First-principles data

We ran GGA-PBEsol on In4Ga3As4Sb3 (R3m) (at 8 GPa) and found that its volume is 25.3 Å³ per atom. We ran GGA-PBEsol on Cu2SnBi (P-3m1) (P-3m1 order with 50% unlike pairs) and found that its volume is 19.6 Å³ per atom. We ran GGA-PBEsol on La2Ni4InPb (Pmm2) (1 + 1 superlattice) and found that its density of states within about 0.4 eV of the Fermi level is 0.700 states/eV per atom. When O on Bi's site in Sr4BiI5 (C2/m) is calculated with r²SCAN+rVV10 with HSE06 band edges, the unpaired electrons (charge +1) is 0.00, the unpaired electrons (charge 0) is 1 and the unpaired electrons (charge -1) is 0.00.